Calculated properties

| Crystal | Symmetry | lab value | Functional | Result |
|---|---|---|---|---|
| KNaEuTaO5 | P4/nmm | - | DFT-r2SCAN | average electron effective mass 13.00 mₑ |
| SnFe2I6 | C2/m | - | B3LYP | calculated bandgap 1.9 eV |
| InSe(0001) (P63/mmc)/orthorhombic Rb2PtS2(011) | - | - | r²SCAN+rVV10 | work of separation per unit area 0.299 J/m^2; shortest interatomic distance across the interface 3.39 Å; interface dipole (ID) 1.77 eV |
| YSc2Ag | Immm | - | DFT-r2SCAN | mean Bader effective charge QB of Ag -2.22 e |
| NaLi3Be2Te4 | Cm | - | DFT-HSE06 | mean Te–neighbor distance (2 nearest neighbors) 2.475 Å |
| LaMgNi | P-62m | - | DFT-r2SCAN | volume per atom 22 Å³ per atom |
| Mg5Rh6In | Immm | - | DFT-r2SCAN | elastic constant C11 237 GPa; elastic constant C12 100 GPa; elastic constant C13 69.5 GPa; elastic constant C22 207 GPa; elastic constant C23 100 GPa; elastic constant C33 235 GPa |
| YMg3Cu2 | P63/mmc | - | DFT-r2SCAN | elastic constant C11 102 GPa; elastic constant C12 47.6 GPa; elastic constant C13 38.9 GPa; elastic constant C33 91.6 GPa; elastic constant C44 24.2 GPa |
| Mn3Ni12Ga | P4/mmm | - | DFT-r2SCAN | gallium 4p occupation number per atom 2.6; occupied Ga 4p band centre relative to EF -4.36 eV |
| Tl3Bi3USe8 | R-3m | - | r²SCAN+rVV10 | net magnetization 0.0 μB/atom |
| K2NiBr2Cl4 | I4/mmm | - | r²SCAN+U+rVV10 | potassium 3p occupation number per atom 6.0; mean energy of the filled potassium 3p states measured from the valence band edge -11.96 eV; nickel 3d occupation number per atom 8.3; mean energy of the filled nickel 3d states measured from the valence band edge -3.75 eV; bromine 4p occupation number per atom 5.4; mean energy of the filled bromine 4p states measured from the valence band edge -1.64 eV |
| BaAu4Al4 | I4/m | - | DFT-r2SCAN | barium 5d density of states at the Fermi energy per eV per barium atom 0.49; gold 5d density of states at the Fermi energy per eV per gold atom 0.032; aluminum 3p density of states at the Fermi energy per eV per aluminum atom 0.13 |
| SrCaSiO4 | Pnma | SrCaSiO4 (α'L, Pna21): density 3.946 g/cm³ (X-ray density) | DFT-r2SCAN | crystallographic density Dx 3.49 g cm⁻³; signed distance to the hull of all other phases (positive above) 7 meV per atom; cohesive energy of the solid 6.15 eV/atom |
| Li2NbVOs2Ge2 | P-4m2 | - | DFT-r2SCAN | volume per atom 14 Å³ per atom |
| Ru2NiAl3 | P4/mmm | - | WC | DOS within ~0.4 eV of EF 0.585 states/eV per atom |
| Ta2Co3Ru | P63/mmc | - | DFT-r2SCAN | ħω_p 1.78 eV; RMS Fermi velocity 1.16 ×10⁵ m/s; electrical resistivity times electron MFP 20.4 ×10⁻¹⁶ Ω m²; lowest Drude plasma frequency 1.71 eV; max. plasma freq. 1.93 eV; ρλ product along the best axis 17.6 ×10⁻¹⁶ Ω m² |